Calculated properties

compound & space group & functional & result \\
\hline
gold tin phosphide (AuSn$_2$P) & R3m, No. 160 & DFT-r2SCAN & R(450 nm) 71 %; R(550 nm) 74 %; R(633 nm) 75 %; R(650 nm) 75 % \\
La$_2$RhPtIn$_4$ intermetallic & Amm2, No. 38 & DFT-r2SCAN & electronic DOS at the Fermi energy 0.55 per eV per atom \\